When Co5Fe4 (I4/mmm) is calculated with LDA, the magnetic moment is 19.25 μB/formula unit.